First-principles data

Compound  Space group  Case  Theory  Remark  Result
Na$_2$(NH$_3$)$_2$B$_{12}$H$_{12}$  P$\bar{3}$m1, no. 164  n-type carriers  r²SCAN + spin-orbit coupling  -  Seebeck coefficient at 600 K and a carrier concentration of 1e+18 cm⁻³ -492 μV/K; Seebeck coefficient at 600 K and a carrier concentration of 1e+19 cm⁻³ -296 μV/K; Seebeck coefficient at 600 K and a carrier concentration of 1e+20 cm⁻³ -123 μV/K
Au$_2$P$_3$  C2/m, no. 12  valence-band holes  r²SCAN + spin-orbit coupling  The undoped crystal's own electrons and holes change the coefficient by 10 μV/K or more up to 10²⁰ per cm³ at 300 K, up to 10²⁰ at 600 K and up to 10²⁰ at 900 K, and the second set's often at heavier doping and lower temperature too. Those values hang on the overlap, and on giving electrons and holes the same relaxation time. r2SCAN can close a real gap. HSE06 gives these bands no gap  Seebeck coefficient at 600 K and a carrier concentration of 1e+18 cm⁻³ 13 μV/K; Seebeck coefficient at 600 K and a carrier concentration of 1e+19 cm⁻³ 18 μV/K; Seebeck coefficient at 600 K and a carrier concentration of 1e+20 cm⁻³ 55 μV/K; Seebeck coefficient at 600 K and a carrier concentration of 1e+21 cm⁻³ 46 μV/K
MgZn$_2$O$_3$  P$\bar{3}$m1, no. 164  n-type carriers  HSE06 + spin-orbit coupling  -  Seebeck coefficient at 600 K and a carrier concentration of 1e+18 cm⁻³ -419 μV/K; Seebeck coefficient at 600 K and a carrier concentration of 1e+19 cm⁻³ -227 μV/K; Seebeck coefficient at 600 K and a carrier concentration of 1e+20 cm⁻³ -77 μV/K
strontium tin oxide (SrSnO$_3$)  R$\bar{3}$c, no. 167  valence-band holes  HSE06 + spin-orbit coupling  -  Seebeck coefficient at 600 K and a carrier concentration of 1e+18 cm⁻³ 778 μV/K; Seebeck coefficient at 600 K and a carrier concentration of 1e+19 cm⁻³ 580 μV/K; Seebeck coefficient at 600 K and a carrier concentration of 1e+20 cm⁻³ 383 μV/K; Seebeck coefficient at 600 K and a carrier concentration of 1e+21 cm⁻³ 195 μV/K
alpha-PbO2-type magnesium difluoride  -  n-type carriers  r²SCAN + spin-orbit coupling  -  Seebeck coefficient at 600 K and a carrier concentration of 1e+18 cm⁻³ -502 μV/K; Seebeck coefficient at 600 K and a carrier concentration of 1e+19 cm⁻³ -306 μV/K; Seebeck coefficient at 600 K and a carrier concentration of 1e+20 cm⁻³ -130 μV/K
sodium yttrium oxide (NaYO$_2$)  C2/c, no. 15  valence-band holes  r²SCAN + spin-orbit coupling  -  Seebeck coefficient at 600 K and a carrier concentration of 1e+18 cm⁻³ 831 μV/K; Seebeck coefficient at 600 K and a carrier concentration of 1e+19 cm⁻³ 633 μV/K; Seebeck coefficient at 600 K and a carrier concentration of 1e+20 cm⁻³ 435 μV/K; Seebeck coefficient at 600 K and a carrier concentration of 1e+21 cm⁻³ 241 μV/K
wurtzite zinc(II) selenide  -  valence-band holes  HSE06 + spin-orbit coupling  -  Seebeck coefficient at 600 K and a carrier concentration of 1e+18 cm⁻³ 589 μV/K; Seebeck coefficient at 600 K and a carrier concentration of 1e+19 cm⁻³ 393 μV/K; Seebeck coefficient at 600 K and a carrier concentration of 1e+20 cm⁻³ 208 μV/K; Seebeck coefficient at 600 K and a carrier concentration of 1e+21 cm⁻³ 76 μV/K
disodium calcium diphosphate (Na$_2$CaP$_2$O$_7$)  P$\bar{1}$, no. 2  valence-band holes  HSE06 + spin-orbit coupling  The holes are so heavy that they may hop rather than move in bands, which the calculation assumes  Seebeck coefficient at 600 K and a carrier concentration of 1e+18 cm⁻³ 861 μV/K; Seebeck coefficient at 600 K and a carrier concentration of 1e+19 cm⁻³ 663 μV/K; Seebeck coefficient at 600 K and a carrier concentration of 1e+20 cm⁻³ 464 μV/K; Seebeck coefficient at 600 K and a carrier concentration of 1e+21 cm⁻³ 264 μV/K
Tl3V5O14  P31m  holes  HSE06 + spin-orbit coupling  -  Seebeck coefficient at 600 K and a carrier concentration of 1e+18 cm⁻³ 744 μV/K; Seebeck coefficient at 600 K and a carrier concentration of 1e+19 cm⁻³ 546 μV/K; Seebeck coefficient at 600 K and a carrier concentration of 1e+20 cm⁻³ 347 μV/K; Seebeck coefficient at 600 K and a carrier concentration of 1e+21 cm⁻³ 146 μV/K
wurtzite BeO  P63mc  holes  r²SCAN + spin-orbit coupling  -  Seebeck coefficient at 600 K and a carrier concentration of 1e+18 cm⁻³ 761 μV/K; Seebeck coefficient at 600 K and a carrier concentration of 1e+19 cm⁻³ 563 μV/K; Seebeck coefficient at 600 K and a carrier concentration of 1e+20 cm⁻³ 368 μV/K; Seebeck coefficient at 600 K and a carrier concentration of 1e+21 cm⁻³ 187 μV/K
AgCd$_2$InS$_4$  I$\bar{4}$2m, no. 121  valence-band holes  HSE06 + spin-orbit coupling  -  Seebeck coefficient at 600 K and a carrier concentration of 1e+18 cm⁻³ 672 μV/K; Seebeck coefficient at 600 K and a carrier concentration of 1e+19 cm⁻³ 475 μV/K; Seebeck coefficient at 600 K and a carrier concentration of 1e+20 cm⁻³ 287 μV/K; Seebeck coefficient at 600 K and a carrier concentration of 1e+21 cm⁻³ 128 μV/K
cubic trisodium bismuthide  -  valence-band holes  HSE06 + spin-orbit coupling  -  Seebeck coefficient at 600 K and a carrier concentration of 1e+18 cm⁻³ -60 μV/K; Seebeck coefficient at 600 K and a carrier concentration of 1e+19 cm⁻³ 7 μV/K; Seebeck coefficient at 600 K and a carrier concentration of 1e+20 cm⁻³ 183 μV/K; Seebeck coefficient at 600 K and a carrier concentration of 1e+21 cm⁻³ 83 μV/K